Calculated properties

Formula, Symmetry, Functional, Result
Ti2WC2Si, "P3m1, no. 156", DFT (r2SCAN), unit-cell volume (Z = 2) 143.3 Å³
WMn2, "Fd-3m, no. 227", DFT (PBEsol), conventional cell volume (Z = 8) 288.4 Å³; volume per atom 12.02 Å³
TlInO4H2, "R-3m, no. 166", r2SCAN+rVV10, unit cell volume (hexagonal axes) 270.5 Å³; number of atoms in the cell 24
Ga4SbAsBi2, I-4, DFT (r2SCAN), conventional cell volume (16 atoms) 458.4 Å³
ZnGeN2, R3m, PBE+D3(BJ), unit cell volume (hexagonal axes) 140.3 Å³; number of formula units Z 3; volume per atom 11.69 Å³
ScAlN2, C2/m, DFT (r2SCAN), unit cell volume 239.6 Å³; number of formula units Z 6
Mg2HgZnSe4, P3m1, PET-OMat-S (machine-learned potential), cell volume V 216.3 Å³; number of formula units Z 1
KV3O7, "C2/m, no. 12", DFT (r2SCAN), volume of the unit cell 566.7 Å³; number of formula units Z 4
Pb2ZnSnTe4, R3m, PET-MAD-S 1.6 (machine-learned potential), "unit-cell volume (hexagonal axes, Z = 3) 784.7 Å³; volume per atom 32.70 Å³"
PbPd6Bi, "P4/mmm, no. 123", hybrid DFT (HSE06), volume of the conventional unit cell (Z = 1) 135.6 Å³; volume per atom 16.95 Å³
Zr5Co3, "P63/mcm, no. 193", DFT (r2SCAN), volume of the conventional unit cell 286.7 Å³; number of formula units Z 2
Sn2SbTaO6, Pmm2, r2SCAN+rVV10, cell volume V (Z = 1) 154.2 Å³
KPt2Si2, "I4/mmm, no. 139", DFT (r2SCAN), unit cell volume (Z = 2) 190.8 Å³; volume per atom 19.08 Å³
HfCo2Si2, "I4/mmm, no. 139", SevenNet-0 (machine-learned potential), cell volume (10 atoms) 133.8 Å³
Ge2SiN4, "Cc, no. 9", SevenNet-0 (machine-learned potential), volume of the unit cell 305.9 Å³; number of formula units Z 4
Ag2CaPbBr6, R3, DFT (PBEsol), volume of the unit cell (hexagonal axes) 885.8 Å³; number of atoms in the cell 30